Calculated properties

At the r²SCAN+rVV10 level, C6H6MnN4S2 (P21/c) shows a net moment of 0.00 μB per formula unit.

At the r²SCAN+U level, Fe$_{3}$(OH)F$_{5}$ (#1) shows a total spin moment of 8.0 μB per formula unit.

At the DFT-HSE06 level, stannite Cu2ZnSiS4 (I-42m) shows a total magnetic moment of 0.00 μB per formula unit.

At the PBEsol+SOC level, HfTi$_{3}$Zn$_{2}$ (#164) (remark: doubtful; another spin order may be lower) shows a net magnetic moment per formula unit of 0.88 μB.

At the DFT-r2SCAN level, InAl2N3 (Cmc21) shows a total magnetic moment of 0.00 μB/formula unit.

At the DFT-r2SCAN level, Co$_{2}$Pd$_{5}$TlAs$_{2}$ (#139) shows a magnetic moment of 0.00 μB/formula unit.

At the DFT-HSE06 level, ErP (P63/mmc) (remark: another spin order may be lower) shows a magnetic moment per formula unit of 3.01 μB.

At the DFT-PBE level, HgMnS$_{2}$ (#8) shows a net moment of 0.00 μB/formula unit.

According to DFT-r2SCAN, Ba$_{2}$AgWO$_{6}$ (#12) has a net magnetic moment per formula unit of 0.00 μB.

According to r²SCAN+rVV10, Cs$_{2}$NaHoCl$_{6}$ (#225) (remark: 4f moments left out) has a total spin moment of 0.00 μB per formula unit.

At the DFT (LDA) level, MnVN$_{2}$Br$_{2}$ (#187) (remark: another spin order may be lower) shows a net moment of 5.17 μB/formula unit.

According to HLE17, Fe$_{2}$PtPd (#123) has a net magnetic moment of 6.85 μB per formula unit.

According to r²SCAN+U, CsNpVI$_{6}$ (#149) has a total magnetic moment of 7.00 μB per formula unit.

According to r²SCANh, angelellite (Fe$_{4}$O$_{3}$(AsO$_{4}$)$_{2}$) has a magnetic moment per formula unit of 0.00 μB.

According to r²SCAN+U+rVV10, Rb$_{2}$VI$_{2}$Cl$_{4}$ (#139) has a magnetic moment of 1.00 μB per formula unit.

According to DFT-r2SCAN, PbLa2S4 (Fd-3m) has a net magnetic moment per formula unit of 0.00 μB.

According to r²SCAN+rVV10, TlTbTe$_{2}$ (#166) (remark: 4f moments left out) has a total magnetic moment of 0.00 μB/formula unit.

According to r²SCAN+U, MnGeO$_{2}$(BO$_{3}$) (#2) (remark: the magnetic order is undecided) has a net magnetic moment per formula unit of 4.0 μB.

At the DFT-r2SCAN level, Mg$_{3}$B$_{20}$ (#160) shows a total magnetic moment of 0.00 μB/formula unit.

According to DFT-PBE, MoTi$_{2}$VO$_{8}$ (#35) (remark: another spin order may be lower) has a magnetic moment per formula unit of 3.00 μB.

At the DFT-PBEsol level, Pd$_{6}$CoNi$_{2}$Sn$_{3}$ (#12) (remark: another spin order may be lower) shows a net moment of 1.38 μB per formula unit.

According to mBEEF, NdCoGe$_{2}$ (#63) (remark: another spin order may be lower) has a net magnetic moment of 3.32 μB/formula unit.

At the r²SCAN+rVV10 level, Ca$_{2}$O(OH)$_{2}$ (#166) shows a net magnetic moment per formula unit of 0.00 μB.

At the PBE0 level, Sr$_{16}$CuHf$_{7}$O$_{32}$ (#10) (remark: the magnetic order is undecided) shows a magnetic moment of 1.00 μB/formula unit.

At the HISS level, TaCo4Ga3 (I4/mmm) shows a net moment of 3.78 μB per formula unit.

At the DFT-r2SCAN level, RhPd$_{2}$Sn$_{4}$ (#166) shows a net moment of 0.00 μB per formula unit.

At the DFT-r2SCAN level, L21 Ru$_{2}$VGe shows a net moment of 1.0 μB/formula unit.

At the DFT-r2SCAN level, ScZrC (Pmmn) shows a magnetic moment of 0.00 μB/formula unit.

According to r²SCAN+rVV10, palmierite-type Ba$_{3}$Nb$_{2}$O$_{8}$ has a net moment of 0.00 μB per formula unit.

According to DFT-r2SCAN, Ti7CrC8 (Fm-3m) has a total spin moment of 0.00 μB/formula unit.

According to DFT-r2SCAN, Rb$_{2}$BeCo$_{2}$O$_{4}$ (#134) has a magnetic moment of 0.00 μB/formula unit.

According to DFT-r2SCAN, scandium chromate (#230) has a total magnetic moment per formula unit of 0.00 μB.